DFT results

r2SCAN shifted to the HSE06 gap predicts that Fe₂Ba₂As₂N [C2/m] has a theoretical optical absorption onset relative to Eg of 0.26 eV, a photon energy at which the direct absorption coefficient reaches 10 μm⁻¹ of 1.75 eV, an α at 589 nm (direct transitions only) of 31 per μm and a η_max of an ideal 0.5 μm thick solar cell (direct transitions only) of 25.6 %. r2SCAN shifted to the HSE06 gap+SOC predicts that SnBiRbBr₆ [P312] has a theoretical optical absorption onset relative to Eg of 0.22 eV, a photon energy at which the direct absorption coefficient reaches 10 μm⁻¹ of 3.28 eV, an α at 589 nm (direct transitions only) of 0.00 per μm and a η_max of an ideal 0.5 μm thick solar cell (direct transitions only) of 8.7 %. r2SCAN+rVV10 shifted to the HSE06 gap predicts that Tl3In2Br5 [C2/m] has a theoretical optical absorption onset relative to Eg of 0.04 eV, a photon energy at which the direct absorption coefficient reaches 10 μm⁻¹ of 3.10 eV, an α at 589 nm (direct transitions only) of 0.00 per μm and a η_max of an ideal 0.5 μm thick solar cell (direct transitions only) of 18.8 %. r2SCAN+rVV10 shifted to the HSE06 gap predicts that CdHgTe₂ [Cm] has a theoretical optical absorption onset relative to Eg of 0.04 eV, a photon energy at which the direct absorption coefficient reaches 10 μm⁻¹ of 1.98 eV, an α at 589 nm (direct transitions only) of 12 per μm and a η_max of an ideal 0.5 μm thick solar cell (direct transitions only) of 23.1 %. r2SCAN+rVV10 shifted to the HSE06 gap gives Ga₂AgTe₃I [Cm] a theoretical optical absorption onset relative to Eg of 0.39 eV, a photon energy at which the direct absorption coefficient reaches 10 μm⁻¹ of 2.64 eV, an α at 589 nm (direct transitions only) of 3.5 per μm and a η_max of an ideal 0.5 μm thick solar cell (direct transitions only) of 25.5 %. r2SCAN shifted to the HSE06 gap predicts that Rb3Ag2ZnF9 [P-3m1] has a theoretical optical absorption onset relative to Eg of 0.13 eV, a photon energy at which the direct absorption coefficient reaches 10 μm⁻¹ of 0.73 eV, an α at 589 nm (direct transitions only) of 31 per μm and a η_max of an ideal 0.5 μm thick solar cell (direct transitions only) of 8.3 %. r2SCAN+U shifted to the HSE06 gap predicts that V₂TiLiO₆ [P1] has a theoretical optical absorption onset relative to Eg of 0.10 eV, a photon energy at which the direct absorption coefficient reaches 10 μm⁻¹ of 2.35 eV, an α at 589 nm (direct transitions only) of 0.00 per μm and a η_max of an ideal 0.5 μm thick solar cell (direct transitions only) of 16.0 %. r2SCAN+rVV10 shifted to the HSE06 gap predicts that PtSe₂Br₆ [P1̄] has a theoretical optical absorption onset relative to Eg of 0.02 eV, a photon energy at which the direct absorption coefficient reaches 10 μm⁻¹ of 2.66 eV, an α at 589 nm (direct transitions only) of 0.00 per μm and a η_max of an ideal 0.5 μm thick solar cell (direct transitions only) of 13.3 %. r2SCAN shifted to the HSE06 gap gives NpLiNSe [R3̄m] a theoretical optical absorption onset relative to Eg of 0.22 eV, a photon energy at which the direct absorption coefficient reaches 10 μm⁻¹ of 2.24 eV, an α at 589 nm (direct transitions only) of 1.1 per μm and a η_max of an ideal 0.5 μm thick solar cell (direct transitions only) of 20.6 %. r2SCAN shifted to the HSE06 gap predicts that Cu₂GdLaO₂Se₂ [P4mm] has a theoretical optical absorption onset relative to Eg of 0.06 eV, a photon energy at which the direct absorption coefficient reaches 10 μm⁻¹ of 3.04 eV, an α at 589 nm (direct transitions only) of 0.00 per μm and a η_max of an ideal 0.5 μm thick solar cell (direct transitions only) of 12.2 %. r2SCAN+U shifted to the HSE06 gap predicts that MoZrCeO₆ [P4₂nm] has a theoretical optical absorption onset relative to Eg of 0.23 eV, a photon energy at which the direct absorption coefficient reaches 10 μm⁻¹ of 2.05 eV, an α at 589 nm (direct transitions only) of 16 per μm and a η_max of an ideal 0.5 μm thick solar cell (direct transitions only) of 25.0 %. r2SCAN shifted to the HSE06 gap predicts that Ce3PuN6 [P-1] has a theoretical optical absorption onset relative to Eg of 0.18 eV, a photon energy at which the direct absorption coefficient reaches 10 μm⁻¹ of 2.58 eV, an α at 589 nm (direct transitions only) of 3.6 per μm and a η_max of an ideal 0.5 μm thick solar cell (direct transitions only) of 20.8 %.